Calculations on interstitial O in Hf₅Ge₃Si in P6₃/mcm, hexagonal with DFT-r2SCAN yield a single-atom oxygen binding energy in the host of 2.21 eV, an effective volume of one added oxygen atom of 11.7 Å³ and a change in total magnetization of the cell upon insertion of one O atom of 0.00 Bohr magnetons.
Calculations on interstitial O in NaLi₂In₆ in Immm, orthorhombic with DFT-r2SCAN yield a single-atom oxygen binding energy in the host of 2.88 eV, an effective volume of one added oxygen atom of 6.8 Å³ and a change in total magnetization of the cell upon insertion of one O atom of 0.00 Bohr magnetons.
Calculations on interstitial O in La₄BiTe₃ in I4/mmm, tetragonal with r2SCAN+rVV10 yield a single-atom oxygen binding energy in the host of 4.58 eV, an effective volume of one added oxygen atom of 5.7 Å³ and a change in total magnetization of the cell upon insertion of one O atom of 0.00 Bohr magnetons.